Within r2SCAN, KSrF₃ (Pnma) is found to have an electron effective mass m* of 0.57 m₀.
Within r2SCAN+rVV10, BaHfTe₃ (Pnma) is found to have an electron effective mass m* of 0.55 m₀.
olivine-type NaYGeO₄ was studied in r2SCAN, where its electron effective mass m* equals 0.46 m₀.
Within r2SCAN, LiLa₃GeS₇ (P6₃) is found to have an electron effective mass m* of 1.10 m₀.
Within r2SCAN, GdDyO₂(OH)₂ (Pm) is found to have an electron effective mass m* of 0.60 m₀.
Within r2SCAN+rVV10, CuC3N3H4Cl (P-1) is found to have an electron effective mass m* of 2.90 m₀.
Within PBEsol, Rb2InGaAs2O (Cm) (at 1 GPa) is found to have an electron effective mass m* of 0.15 m₀.
Within r2SCAN+U, TlSrCrF₆ (Imma) is found to have an electron effective mass m* of 2.30 m₀.